formula  symmetry  system  method  remark  result  lab value
MnV4O5  P21/m  -  r²SCAN+U  -  density ρ 5.50 g/cc; decomposition energy ΔE_d (compound minus competing phases) 34 meV per atom  -
NaTlO2  R-3m  -  r²SCAN+rVV10  -  formation energy -1.31 eV atom⁻¹  -
WTiC  I-4m2  -  DFT-r2SCAN  -  bulk modulus B 226 GPa  -
PbBrCl  P4/nmm  -  PET-OMAD-S (machine-learned potential)  -  volume per atom 28.6 Å^3/atom  -
Cs2AgCuBr6  I4/mmm  -  HSEsol  -  magnetization M 0.00 μ_B/atom  -
ordered Mg0.5Hg0.5S  P-4m2  -  DFT-PBEsol  -  m_h* (harmonic average over directions) 0.343 m0; Voigt–Reuss–Hill shear modulus 16.69 GPa; E_VRH 45.74 GPa; single-crystal elastic constant C11 90.07 GPa; single-crystal elastic constant C12 38.80 GPa  -
TaCrH3  P4/nmm  -  DFT-r2SCAN  -  density ρ 9.30 g/cc; cohesive energy of the solid 3.74 eV atom⁻¹; D(E_F) 0.229 per eV per atom  -
Zr2Ag2Al  I4/mmm  -  r²SCAN, from the optical spectrum  -  plasma frequency ω_p of the free electrons 4.59 eV  -
Hg2Ge  Fm-3m  -  DFT-PBEsol  -  single-crystal elastic constant C44 1.19 GPa; Poisson's ratio (Hill) 0.476  -
MnNbBr6  Pnnm  -  r²SCAN+U+rVV10  the magnetic order is undecided  largest local moment 4.48 μB; μ_0M 0.20 T; E(lowest non-FM order) − E(FM) 0.3 meV per magnetic atom  -
PaGe  Fm-3m  -  DFT-PBEsol  -  electrical resistivity of a square nanowire 8 nm wide at room temperature 21.7 uOhm cm  -
TiMoGe  R3m  -  RPBE  -  formation energy 0.07 eV atom⁻¹  -
zinc-blende BeSe  F-43m  at 4 GPa  DFT-PBEsol  -  calculated energy band gap 2.35 eV  BeSe (F-43m) at ambient pressure: band gap = 4.2 eV
Ba2SrTi3O9  Pmm2  neutral Va_O (site 1 of 6), 30-atom supercell, referenced to the pure elements  DFT-PBE  -  formation enthalpy 5.36 eV  -
Rb2KFeF5  Imm2  -  r²SCAN+U  the magnetic order is undecided  largest local moment 3.36 μB; μ_0M 0.28 T; E(lowest non-FM order) − E(FM) 0.0 meV per magnetic atom  -
Mn3TiO6  P1  -  r²SCAN+U  -  magnetization M 0.00 μ_B/atom  -